First-principles data

## strontium lithium nitridoaluminate in P-1
DFT-r2SCAN results
ν of the strongest IR band: 689 cm^-1
integrated molar absorption coefficient of the strongest IR band: 1313 km/mol
total integrated IR intensity: 8895 km/mol
highest infrared-active longitudinal optical mode frequency: 871 cm^-1

## YPd<sub>4</sub>Cu<sub>3</sub> in P4/mmm
DFT-r2SCAN results
plasma frequency: 4.22 eV
rms Fermi velocity ⟨v_F²⟩^(1/2): 5.69 ×10⁵ m/s
ρ<sub>0</sub> × λ: 16.7 ×10⁻¹⁶ Ω m²
minimum plasma frequency: 4.13 eV
largest principal value of ω<sub>p</sub>: 4.40 eV
ρ<sub>0λ</sub> along the best axis: 15.4 ×10⁻¹⁶ Ω m²

## Pt<sub>3</sub>Ag in R-3m, (11-20) face, thickness t = 5.5 Å
EAM (force field) results
surface energy γ: 2.10 J m-2

## Ba<sub>2</sub>ZrS<sub>4</sub> in P2<sub>1</sub>/m
r2SCAN+rVV10 results
effective hole mass parallel to b: 0.68 m_0
effective hole mass m<sub>h</sub> parallel to [10−1]: 3.1 m_0
hole effective mass along a direction 13° from [101]: 4.7 m_0